MgZn3S4 in P-43m was studied in r²SCAN, where its average QTAIM charge of Mg equals 1.67 e, its average QTAIM charge of Zn equals 0.97 e and its average QTAIM charge of S equals -1.14 e. BaMgIn in Pnma was studied in r²SCAN, where its average QTAIM charge of Ba equals 1.12 e, its average QTAIM charge of Mg equals 1.06 e and its average QTAIM charge of In equals -2.18 e. Within r²SCAN, Ba2Mg12Ge7 in P-3 is found to have an average QTAIM charge of Ba of 1.22 e, an average QTAIM charge of Mg of 1.51 e and an average QTAIM charge of Ge of -2.94 e. La3Ir2Si4 in C2/m was studied in r²SCAN, where its average QTAIM charge of La equals 1.40 e, its average QTAIM charge of Ir equals -1.86 e and its average QTAIM charge of Si equals -0.12 e.